Simulation summary

Calculations on Tl2SnTe2 (R-3m) with r2SCAN+rVV10 yield a conventional cell volume (hexagonal axes) of 501.1 Å³ and a number of atoms in the cell of 15.
With GGA-PBEsol, we obtain for Zn3Si2GeC3S3 (P31m) a conventional cell volume (Z = 1) of 170.4 Å³.
With GGA-PBEsol, we obtain for Ti2InZn (P4/mmm) a conventional cell volume (4 atoms) of 66.50 Å³.
With r2SCAN+rVV10, we obtain for Ca5Sb4 (Cmce) a conventional cell volume of 1089 Å³, a number of formula units Z of 4 and a volume per atom of 30.24 Å³.
Calculations on chalcopyrite AgGaSe2 with HSE06 yield a conventional cell volume (Z = 4) of 401.2 Å³.
Calculations on CaThCoH5 (I4mm) with r²SCAN yield a conventional cell volume (16 atoms) of 173.6 Å³.
Calculations on B1 HfN with GGA-PBE yield a conventional cell volume (Z = 4) of 94.13 Å³.
With r2SCAN+rVV10, we obtain for CaAu5 (F-43m) a conventional cell volume (Z = 4) of 468.5 Å³.